First-principles data

| crystal | space group | case | method | result |
|---|---|---|---|---|
| CaAs | P-62m | at 300 K | r2SCAN+rVV10 | median mean free path of heat carriers 41 nm; median velocity of the phonons responsible for heat conduction 2.8 km s⁻¹; median relaxation time of heat-carrying phonons 12 ps |
| Ca3Au2In3 | P-62m | - | r²SCAN | CIE L* 84; a* 0.00; color parameter b* 6; C*ab 6 |